Simulation summary

AlV7O16 (space group C2/c) by r2SCAN+U => conventional cell volume 941.8 Å³, number of formula units Z 4, volume per atom 9.810 Å³
Sr3Cu20Sb11 (space group F-43m) by DFT (r2SCAN) => conventional cell volume (Z = 8) 5024 Å³
orthorhombic ruthenium diboride by DFT (r2SCAN) => conventional cell volume 53.76 Å³, number of atoms in the cell 6
MgCd3Te4 (space group P-43m) by r2SCAN+rVV10 => conventional cell volume 274.1 Å³, number of formula units Z 1, volume per atom 34.26 Å³
Zr4TiC5 (space group R-3m) by DFT (r2SCAN) => conventional cell volume (hexagonal axes) 750.0 Å³, number of formula units Z 6
ordered Sn0.1Si0.4Ge0.5 (space group I-4) by GFN1-xTB (tight binding) => conventional cell volume (20 atoms) 476.9 Å³
Na2CsS3 (space group Amm2) by DFT-PBE => conventional cell volume 744.1 Å³, number of atoms in the cell 24
SrLaIr4Ge4 (space group Cmmm) by DFT (r2SCAN) => conventional cell volume (Z = 2) 376.5 Å³
Hf3CN (space group R3m) by r2SCAN+rVV10 => conventional cell volume (hexagonal axes) 213.9 Å³, number of formula units Z 3
CaLaC4 (space group C2/m) by DFT (r2SCAN) => conventional cell volume 197.8 Å³, number of formula units Z 2
scandium orthoniobate (space group P-4m2) by DFT (r2SCAN) => conventional cell volume 63.55 Å³, number of formula units Z 1
PdGe (space group P213) by DFT (LDA) => conventional cell volume (8 atoms) 121.1 Å³
In2GaP2Sb (space group Imm2) by PET-OMat-S (machine-learned potential) => conventional cell volume 328.8 Å³, number of atoms in the cell 12, volume per atom 27.40 Å³
CsFe2F7 (space group I4/mcm) by PBE+U => conventional cell volume 653.2 Å³, number of formula units Z 4
α-sodium tetrahydroborate (space group F-43m) by DFT (r2SCAN) => conventional cell volume (24 atoms) 217.9 Å³, volume per atom 9.079 Å³
ScAsS (space group P4/nmm) by DFT (r2SCAN) => conventional cell volume (6 atoms) 109.1 Å³
Ca3Zn2Sb4 (space group C2/m) by r2SCAN+rVV10 => conventional cell volume 477.4 Å³, number of formula units Z 2
Mg4Te3Se (space group Pmm2) by HSE06+D3 => conventional cell volume 241.1 Å³, number of formula units Z 1
SrFe2OS2 (space group Pmmn) by r2SCAN+rVV10 => conventional cell volume 220.8 Å³, number of formula units Z 2
Zr3TiO8 (space group I-42m) by MACE-MPA-0 (machine-learned potential) => conventional cell volume 277.1 Å³, number of formula units Z 2
Pb3S2Te (space group C2/m) by hybrid DFT (HSE06) => conventional cell volume 351.0 Å³, number of formula units Z 2
Ba2CuO2I (space group R-3m) by PBEsol+U => conventional cell volume (hexagonal axes) 479.8 Å³, number of atoms in the cell 18
TiCo4Rh (space group F-43m) by DFT (r2SCAN) => conventional cell volume 291.8 Å³, number of atoms in the cell 24
HfNb4C5 (space group R-3m) by MACE-MPA-0 (machine-learned potential) => conventional cell volume (hexagonal axes) 348.2 Å³, number of formula units Z 3, volume per atom 11.61 Å³